Simulation summary

Al1 Pd3 Sc2 (P-3m1) was studied in r²SCAN (remark: metallic, and in good metals electrons carry most of the heat), where its Pugh's ductility index (B/G) equals 3.61, its speed of longitudinal sound waves equals 5.02 km s⁻¹, its shear sound velocity equals 2.26 km s⁻¹, its Debye sound velocity v_D equals 2.55 km s⁻¹, its T_Debye equals 297 K and its minimum lattice thermal conductivity κ_min equals 0.82 W m⁻¹ K⁻¹.

Within HSE06 + spin-orbit coupling, CB electrons in tetradymite-type Bi2TeSe2 is found to have a maximum S²σ/τ at 300 K of 1.8 ×10¹⁰ W/(m K² s), a maximum S²σ/τ at 600 K of 5.8 ×10¹⁰ W/(m K² s) and a maximum S²σ/τ at 900 K of 13 ×10¹⁰ W/(m K² s).